DFT results

- TaPd6Zn intermetallic (P4/mmm), neutral carbon in an interstitial position, 32-atom cell, from the pure elements: PET-OMat-S (machine-learned potential) defect formation energy 1.75 eV
- LaRuRhAs2 (lanthanum ruthenium rhodium arsenide) (I-4m2), neutral lanthanum antisite on the ruthenium site, 25-atom cell, from the pure elements: hybrid DFT (HSE06) (remark: doubtful: it includes the strain energy of another functional's geometry) defect formation energy 1.15 eV